DFT results

We ran r²SCAN on CuIr [P-3m1] (on the lattice of RuIr) and found that its D(E) averaged from about 0.2 eV below to about 0.2 eV above E<sub>F</sub> is 0.855 states/eV per atom, its mean magnitude of the group velocity on the Fermi surface is 4.161 10⁵ m/s, its direction-averaged Drude plasma frequency is 6.162 eV, its in-plane Drude plasma frequency is 6.312 eV, its intraband plasma frequency ω<sub>p</sub> (E ∥ c) is 5.851 eV and its (ρλ)_avg over directions is 7.273 10⁻¹⁶ Ω m².